r2SCAN+rVV10 run on AuCdCuSiTe4 (space group I-4, #82), (103) surface finished: surface energy = 0.41 J/m²
r²SCAN run on rocksalt lead polonide, (311) surface finished: surface energy = 0.28 J/m²
HSE06 run on Co3Ni8 (space group C2/m), (100) surface, 7.5 Å film (remark: doubtful: it includes the strain energy of another functional's geometry) finished: surface energy = 1.69 J/m²
r²SCAN run on L12 Mn3Sb (space group Pm-3m), (110) surface finished: surface energy = 1.08 J/m²